{"formula": "CoBrF", "sg": "C2/m", "xc": "r²SCAN+U+rVV10", "in-plane conduction-band effective mass [m_0]": 15, "n-type DOS effective mass [m_0]": 11, "effective density of states at the conduction band edge at 300 K [per cm³]": 8.6e+20, "energy distance to the next-lowest conduction band with the same spin orientation [eV]": 0.07, "effective mass (holes) [m_0]": 1.1, "effective hole mass in the layer plane [m_0]": 0.76}
{"formula": "Ga1 Ni2 Si1 Y1", "sg": "P4/nmm, no. 129", "xc": "DFT-r2SCAN", "yttrium 4d density of states at the Fermi energy per eV per yttrium atom": 0.71, "nickel 3d density of states at the Fermi energy per eV per nickel atom": 0.60, "gallium 4s density of states at the Fermi energy per eV per gallium atom": 0.029, "gallium 4p density of states at the Fermi energy per eV per gallium atom": 0.42, "silicon 3p density of states at the Fermi energy per eV per silicon atom": 0.42}
{"formula": "Al1 B1 Cr2", "sg": "P63/mmc, no. 194", "xc": "DFT-HSE06", "lowest zone-centre optic mode frequency (negative when imaginary) [cm⁻¹]": 140.3}
{"formula": "Sr3InCrO6", "sg": "R-3c", "xc": "r²SCAN+U", "energy above hull (E_hull) [meV atom⁻¹]": 0.0, "calculated density [g/cm3]": 5.76}
{"formula": "orthorhombic NbB(010) on top of NaCl-type NdS(100)", "xc": "r²SCAN+rVV10", "work of separation [J m⁻²]": 1.96, "closest atomic contact across the interface [angstrom]": 2.48, "ΔΦ (NbB relative to NdS) [eV]": 1.89}
{"formula": "As4 Cu1 H10 O16", "sg": "P-1, no. 2", "xc": "r²SCAN+U+rVV10", "energy above hull (E_hull) [meV atom⁻¹]": 6, "calculated density [g/cm3]": 3.39}
{"formula": "In1 Mo2 Sn3", "sg": "Fmm2, no. 42", "xc": "PET-OMat-S (machine-learned potential)", "compression modulus [GPa]": 105}
{"formula": "ordered CdS0.25Se0.5Te0.25", "sg": "Amm2, no. 38", "case": "at 4 GPa", "xc": "DFT-HSE06", "calculated minimum direct band gap [eV]": 1.174}
{"formula": "Cd2Sn2AsP3", "sg": "C2", "case": "As vacancy", "xc": "r²SCAN+rVV10 with HSE06 band edges", "remark": "further charges may be stable", "acceptor level (0/-) above Ev [eV]": 0.60, "acceptor level (0/-) below Ec [eV]": 0.36}
{"formula": "ordered Hf0.75Ti0.25N", "sg": "R-3m, no. 166", "xc": "DFT-r2SCAN", "average phonon frequency of the Hf atoms [cm⁻¹]": 140, "average phonon frequency of the Ti atoms [cm⁻¹]": 216, "average phonon frequency of the N atoms [cm⁻¹]": 504}
{"formula": "Al1 Nb4 Ti1", "sg": "P21/m, no. 11", "xc": "DFT-r2SCAN", "principal EFG component Vzz at the Ti site [×10²¹ V/m²]": 0.75, "EFG asymmetry (Ti)": 0.23, "magnitude of e²qQ/h at the Ti site [MHz]": 4.46, "highest nuclear quadrupole resonance frequency of titanium [MHz]": 0.951, "principal EFG component Vzz at the Al site [×10²¹ V/m²]": -0.53, "EFG asymmetry (Al)": 0.48}
{"formula": "O7 Ti2 V2 (010)", "sg": "P-1, no. 2", "case": "5.0 Å film", "xc": "DFT-HSE06", "E_vac − E_CBM [eV]": 3.5}
{"formula": "Ag2 Pd1 Y3 (110)", "sg": "P4/mmm, no. 123", "case": "10.0 Å film", "xc": "PET-MAD-S 1.6 (machine-learned potential)", "specific surface energy [J m⁻²]": 1.0}
{"formula": "Ge2 Mg1 O5", "sg": "P-1, no. 2", "case": "magnesium vacancy hopping, ion charge: 2, path: the easiest", "xc": "HSE06 on a learned potential's paths", "activation barrier for hopping [eV]": 2.51}
{"formula": "Mo2 Ni6 P3", "sg": "Pmmn, no. 59", "xc": "DFT-r2SCAN", "shear elastic modulus [GPa]": 82, "E [GPa]": 221}
{"formula": "Ga/Si(111) interface", "measured": "Ga on Si: Schottky barrier for electrons 0.72 eV (C-V)", "xc": "r²SCAN with HSE06 band edges", "n-type barrier height [eV]": 0.793, "p-type barrier height [eV]": 0.326}
{"formula": "cubic SiGe(110) on top of trirutile-type Bi2MgO6(110)", "xc": "r²SCAN+rVV10", "work of separation [J m⁻²]": 4.64, "closest atomic contact across the interface [angstrom]": 1.60, "interfacial dipole energy [eV]": -1.80}
{"formula": "cubic ScAl3(111) on top of B32 LiGa(111)", "xc": "r²SCAN+rVV10", "work of separation [J m⁻²]": 1.17, "closest atomic contact across the interface [angstrom]": 2.49, "ΔΦ (ScAl3 relative to LiGa) [eV]": 1.25}
{"formula": "PtTl2F6", "sg": "P-3m1", "case": "+1.5% uniaxial strain along [1-100]", "xc": "DFT-HSE06", "calculated bandgap energy [eV]": 3.9}
{"formula": "sodium thioarsenite", "sg": "P213, no. 198", "case": "sodium-on-arsenic antisite defect (NaAs)", "xc": "r²SCAN with HSE06 band edges", "transition level (2+/0) above Ev [eV]": 1.04, "transition level (2+/0) below Ec [eV]": 2.39, "double acceptor level (-/2-) above Ev [eV]": 2.04, "double acceptor level (-/2-) below Ec [eV]": 1.39}
{"formula": "B2 C5 Pr5", "sg": "P4/ncc, no. 130", "xc": "DFT-r2SCAN", "remark": "metallic, and in good metals electrons carry most of the heat", "K/G": 1.66, "longitudinal sound velocity vL [km s⁻¹]": 5.28, "speed of sound (transverse waves) [km s⁻¹]": 3.05, "average acoustic velocity [km s⁻¹]": 3.39, "Debye temperature [K]": 389, "theoretical minimum κL [W/(m K)]": 0.94}
{"formula": "Ca1 Na3 O24 Si8 Ti4 (100)", "sg": "P2, no. 3", "xc": "DFT-r2SCAN", "specific surface energy [J m⁻²]": 1.2}
{"formula": "Ba6 Bi2 O18 Te3", "sg": "Immm, no. 71", "xc": "DFT-r2SCAN", "mean Bader atomic volume of barium [Å³]": 23.7, "mean Bader atomic volume of bismuth [Å³]": 16.0, "mean Bader atomic volume of tellurium [Å³]": 8.5, "mean Bader atomic volume of oxygen [Å³]": 14.5}
{"formula": "Ba2 O3 Sr1", "sg": "Immm, no. 71", "xc": "DFT-r2SCAN", "volume [Å³ per atom]": 20}
{"formula": "ordered Mg0.4Cd0.6Se", "sg": "I-4m2, no. 119", "case": "selenium-on-cadmium antisite defect (SeCd), site 2a at 0 0 0, in the growth that favours it most", "xc": "r²SCAN+rVV10 with HSE06 band edges", "remark": "further charges may be stable", "formation energy at the VBM for charge state +2 [eV]": 0.80, "formation energy at the VBM for charge state +1 [eV]": 1.06, "formation energy at the VBM for charge state 0 [eV]": 1.70, "formation energy at the VBM for charge state -1 [eV]": 3.58, "formation energy at the VBM for charge state -2 [eV]": 5.42}
{"formula": "Cu1 Pt1 Zn1", "sg": "Imm2, no. 44", "xc": "DFT-r2SCAN", "elastic tensor component C44 [GPa]": 58.8, "elastic tensor component C55 [GPa]": 22.7, "elastic tensor component C66 [GPa]": 82.8}
{"formula": "TbAu2Al2", "sg": "P4/nmm", "xc": "DFT-r2SCAN", "superconducting gap parameter Δ without local 4f moments [meV]": 0.071, "London penetration depth λL without 4f magnetic moments [nm]": 43, "superconducting ξ with 4f magnetism excluded [nm]": 1500, "Sommerfeld constant γ including the electron-phonon factor (1 + λ) [mJ/(K² mol of formula units)]": 7.1, "density of states at the Fermi level for both spins [per eV per atom]": 0.41, "unscreened plasma frequency [eV]": 5.6}
{"formula": "Mo3 Rb1 Se3", "sg": "P63/m, no. 176", "xc": "DFT-r2SCAN", "average QTAIM charge of Rb [e]": 0.83, "average QTAIM charge of Mo [e]": 0.65, "average QTAIM charge of Se [e]": -0.92}
{"formula": "P1 Pd1 Y1", "sg": "P63/mmc, no. 194", "xc": "DFT-r2SCAN", "occupation n_4d per Y atom": 2.0, "occupied Y 4d band center relative to the Fermi level [eV]": -3.39, "occupation n_4d per Pd atom": 9.3, "occupied Pd 4d band center relative to the Fermi level [eV]": -4.10, "occupation n_3p per P atom": 3.9, "occupied P 3p band center relative to the Fermi level [eV]": -3.97}
{"formula": "perovskite BaZrS3", "sg": "Pnma", "case": "(100) surface, ending in 2 S over Ba, from the bulk band edges", "xc": "DFT-HSE06", "E_vac − E_VBM [eV]": 6.7}
{"formula": "Cu0.5Ag0.5AlSe2", "sg": "I-42d, no. 122", "case": "random alloy", "xc": "DFT-HSE06", "calculated E_gap with SO coupling [eV]": 2.18, "calculated bowing constant of the band gap [eV]": 0.36}
{"formula": "F6 Na2 Rh1", "sg": "P-31m, no. 162", "xc": "DFT-r2SCAN", "calculated density [g/cm3]": 3.73, "formation energy ΔEcp relative to the most competing phases [meV atom⁻¹]": 20, "crystal binding energy relative to isolated atoms [eV atom⁻¹]": 3.79}